Calculated properties

Sb2In2Se3Te3 (space group R3m)
functional: HSE12
calculated band gap Eg: 0.64 eV

Hf2Ta4C5 (space group C2/m)
functional: DFT (r2SCAN)
magnetic moment: 0.00 μB/atom

amorphous Hf0.9Y0.1O1.95 on 4H-SiC
functional: DFT (r2SCAN)
remark: a learned potential made the glass
density of the insulating layer: 8.477 g cm⁻³
insulator's high-frequency relative permittivity ε∞: 4.051

ordered Mg0.25Zn0.75O (space group Cm)
functional: harmonic phonons in HSE06 (as a correction to r2SCAN's)
average vibrational frequency calculated with the HSE06 hybrid functional: 342 cm-1
ZPE (HSE06): 63.6 meV/atom
phonon ω_min over cell-doubling q (HSE06, < 0 if imaginary): 77 cm-1
upper limit of the phonon spectrum calculated with HSE06: 632 cm-1
per-axis RMS thermal displacement of O atoms at 0 K from HSE06: 0.0534 Å
O mean force constant ⟨F⟩ from HSE06: 208 N/m